Computed values

crystal & space group & method & result \\
\hline
Sc$_{6}$Ru$_{5}$Pt & #71 & r2SCAN meta-GGA & unscreened free-electron (Drude) plasma energy 6.22 eV; unscreened plasma energy (minimum over polarisation directions) 5.85 eV; lowest plasmon frequency 11.27 eV; fraction of incident sunlight absorbed by an opaque specimen 41 %; visible light transmittance of a 10 nm film 33 %; hyperbolic window width 0.00 eV \\
YbPt$_{2}$Si$_{2}$ & #139 & r2SCAN meta-GGA & unscreened free-electron (Drude) plasma energy 4.65 eV; unscreened plasma energy (minimum over polarisation directions) 4.17 eV; lowest plasmon frequency 18.43 eV; plasmonic FOM (−Re ε/Im ε) at 633 nm 0.63; fraction of incident sunlight absorbed by an opaque specimen 38 %; visible light transmittance of a 10 nm film 41 % \\
BaIn$_{2}$Sn$_{4}$ & #65 & r2SCAN meta-GGA & unscreened free-electron (Drude) plasma energy 5.28 eV; unscreened plasma energy (minimum over polarisation directions) 3.21 eV; lowest plasmon frequency 11.44 eV; plasmonic FOM (−Re ε/Im ε) at 633 nm 0.56; fraction of incident sunlight absorbed by an opaque specimen 28 %; visible light transmittance of a 10 nm film 20 % \\
ordered Sc$_{3}$CSe$_{0.5}$S$_{1.5}$ & #12 & r2SCAN meta-GGA & unscreened free-electron (Drude) plasma energy 3.22 eV; unscreened plasma energy (minimum over polarisation directions) 2.70 eV; lowest plasmon frequency 18.94 eV; fraction of incident sunlight absorbed by an opaque specimen 65 %; visible light transmittance of a 10 nm film 54 %; hyperbolic window width 0.00 eV \\